Computed values

At the r2SCAN+rVV10 level, In2Sn2S5 (Pmmn) shows a calculated band gap of 1.2 eV.
At the r2SCAN+rVV10 level, P63mc CdS(0001)A with a P63/mmc Nb4AlC3(0001) overlayer shows a shortest distance across of 2.47 Å and an interface dipole of 0.340 eV.
According to r²SCAN, ZnGa3Sn (P21/m) has a permittivity at 633 nm (ε1) of -36 and a permittivity at 633 nm (ε2) of 31.
At the r2SCANh level, BaCuB2O5 (C2) shows a band gap by r2SCANh of 3.07 eV and an excess of the least direct gap over the band gap by r2SCANh of 0.32 eV.
According to PBEsol, Hf3BN2 (Cmcm) has a volume of 12 Å³/atom.
According to PBEsol, Ag2SnSTe2 (P3m1) (remark: without LO-TO splitting) has a top optical phonon of 194 cm-1.
At the r2SCAN+rVV10 level, C12H17N3O2S (P-1) shows an electrons per atom (filled shells, C 2p) of 2.7, a band centre from the valence band top (filled shells, C 2p) of -4.76 eV, an electrons per atom (filled shells, H 1s) of 0.7, a band centre from the valence band top (filled shells, H 1s) of -5.10 eV, an electrons per atom (filled shells, O 2p) of 4.6 and a band centre from the valence band top (filled shells, O 2p) of -3.37 eV.
At the r2SCAN+rVV10 level, amorphous Zn78W15In7 oxide (remark: a learned potential made the glass) shows a harmonic heat capacity (100 K) of 0.205 J/(g K), a harmonic heat capacity (150 K) of 0.287 J/(g K), a harmonic heat capacity (200 K) of 0.348 J/(g K), a harmonic heat capacity (250 K) of 0.392 J/(g K), a harmonic heat capacity (300 K) of 0.424 J/(g K) and a harmonic heat capacity (400 K) of 0.465 J/(g K).
According to SevenNet-0 (machine-learned potential), Zr4CuIn3 (P4/mmm) has a shear modulus (Hill average) of 25.07 GPa, a Young's modulus (Hill average) of 69.49 GPa, an elastic constant C11 of 127.0 GPa, an elastic constant C12 of 83.92 GPa, an elastic constant C13 of 92.22 GPa and an elastic constant C33 of 123.7 GPa.
According to r²SCAN, La3AuSn3 (C2/m) has a mean Bader basin volume (La) of 25.6 Å³, a mean Bader basin volume (Au) of 28.3 Å³ and a mean Bader basin volume (Sn) of 33.6 Å³.
At the r²SCAN level, TiNbPdZn (P4mm) shows a site moments (Ti) of 0.46 μB.
At the r2SCAN+rVV10 level, Ba2PdGa (R3m) shows an interband ε2 (3 eV) of 3.7 and an interband ε2 (5 eV) of 2.5.
At the r²SCAN level, Sr2Pd5Pt2CuSi8 (C2) shows a density of 7.17 g/cm³, an energy above competing phases of 75 meV/atom, a cohesive energy of 4.86 eV/atom and a states at Fermi level of 0.31 per eV per atom.
At the r²SCAN level, Li5MgB5 (P-6m2) shows an energy of formation of -0.1 eV/atom.
At the r²SCAN level, LaCo6Si6 (P6/mmm) shows a field gradient Vzz (La) of -6.23 ×10²¹ V/m², a field gradient's asymmetry (La) of 0.00, a quadrupole coupling size (La) of 31.0 MHz, a highest NQR line (La) of 6.65 MHz, a field gradient Vzz (Co) of -1.47 ×10²¹ V/m² and a field gradient's asymmetry (Co) of 0.32.
At the PET-OMAD-S (machine-learned potential) level, an As atom occupying a Si lattice site in BaAu3Si (P21/m) (1 of 6 replaced) shows a substitution energy of 0.3 eV.
According to PBEsol, palladium ditelluride (P-3m1) (-2.25% uniaxial deformation along [0001]) has a lowest optical phonon at the zone centre (negative if imaginary) of 78.88 cm⁻¹.
At the r2SCAN+U level, LiMnPaO5 (C2/c) shows an other spins edge below the valence band top of 0.32 eV and an other spins edge above the conduction band bottom of 0.59 eV.
At the r²SCAN level, Ca2Pt7AlP3 (I-4m2) shows an interband ε2 (0.5 eV) of 34, an interband ε2 (0.75 eV) of 26, an interband ε2 (1 eV) of 35, an interband ε2 (1.25 eV) of 34, an interband ε2 (1.5 eV) of 34 and an interband ε2 (2 eV) of 22.
At the r²SCAN level, YIn2Ga (P4/mmm) shows a colour CIELAB (L*) of 87, a colour CIELAB (a*) of -2, a colour CIELAB (b*) of 2 and a colour CIELAB (C*) of 3.
At the HSE06 + spin-orbit coupling level, HfTi2Ni2Pd2As4 (Pm) shows a undoped conductivity over relaxation time (best conducting, 300 K) of 23 ×10¹⁸ per Ω m s, a undoped conductivity over relaxation time (best conducting, 600 K) of 27 ×10¹⁸ per Ω m s, a undoped conductivity over relaxation time (best conducting, 900 K) of 33 ×10¹⁸ per Ω m s, a undoped conductivity over relaxation time (second, 300 K) of 12 ×10¹⁸ per Ω m s, a undoped conductivity over relaxation time (second, 600 K) of 15 ×10¹⁸ per Ω m s and a undoped conductivity over relaxation time (second, 900 K) of 19 ×10¹⁸ per Ω m s.
According to r²SCAN, Zn5Ga (P4/mmm) has a wavelength (dip in reflectance) of 460 nm and a reflectance (dip in reflectance) of 83 %.
According to r2SCAN+rVV10, C9H9ClO (Fdd2) has an energy of formation of -0.2 eV/atom.
At the r²SCAN level, BaMgGaSn2 (I-4m2) shows a states at the Fermi level per eV per atom of its element (Ba 5d) of 0.48, a states at the Fermi level per eV per atom of its element (Ga 4s) of 0.17, a states at the Fermi level per eV per atom of its element (Ga 4p) of 0.41, a states at the Fermi level per eV per atom of its element (Sn 5s) of 0.12 and a states at the Fermi level per eV per atom of its element (Sn 5p) of 0.50.